First-principles data

orthorhombic Y₃Ge₅, 600 K by r²SCAN (remark: metallic, and in good metals electrons carry most of the heat; by r2SCAN, their part is 6 W/(m K) at 300 K; the lattice part leaves out scattering by electrons, so may be too high) => a-axis lattice thermal conductivity 0.96 W/m·K, lattice thermal conductivity along the b axis 0.80 W/m·K, lattice thermal conductivity along [001] 0.78 W/m·K
AlScAg₂Te₄ (No. 82), 300 K by r2SCAN+rVV10 => a-axis lattice thermal conductivity 0.66 W/m·K, lattice thermal conductivity along the b axis 0.66 W/m·K, lattice thermal conductivity along [001] 0.63 W/m·K
Gd₄Si₃S₁₂ (No. 161), 300 K by r²SCAN => a-axis lattice thermal conductivity 0.45 W/m·K, lattice thermal conductivity along the b axis 0.45 W/m·K, lattice thermal conductivity along [001] 0.90 W/m·K
Mn₂CaSr₃O₅S₂ (No. 119), 600 K by r²SCAN => a-axis lattice thermal conductivity 2.7 W/m·K, lattice thermal conductivity along the b axis 2.7 W/m·K, lattice thermal conductivity along [001] 1.1 W/m·K